According to r²SCAN, GaSiPN4 in R3 has an E_f of -0.9 eV atom⁻¹.